## Zr<sub>4</sub>Rh<sub>12</sub>P [Im-3m]
r²SCAN results
reflectance dip wavelength: 730 nm
dip reflectivity R<sub>dip</sub>: 48 %

## Mg<sub>2</sub>MoRh<sub>5</sub>B<sub>2</sub> [P4/mbm]
r²SCAN results
reflectance dip wavelength: 620 nm
dip reflectivity R<sub>dip</sub>: 49 %

## Mg<sub>7</sub>Rh<sub>2</sub>In<sub>2</sub> [Immm]
r²SCAN results
reflectance dip wavelength: 610 nm
dip reflectivity R<sub>dip</sub>: 57 %

## HfIrPdGa [F-43m]
r²SCAN results
reflectance dip wavelength: 680 nm
dip reflectivity R<sub>dip</sub>: 30 %

## CaRuAsF [P4/nmm]
r²SCAN results
reflectance dip wavelength: 420 nm
dip reflectivity R<sub>dip</sub>: 30 %

## ScHf [P-6m2]
r²SCAN results
reflectance dip wavelength: 700 nm
dip reflectivity R<sub>dip</sub>: 50 %

## Sc6GaTe5 [C2/m]
r2SCAN+rVV10 results
reflectance dip wavelength: 480 nm
dip reflectivity R<sub>dip</sub>: 29 %

## Y<sub>2</sub>IrCuC [P4/mmm]
r²SCAN results
reflectance dip wavelength: 580 nm
dip reflectivity R<sub>dip</sub>: 41 %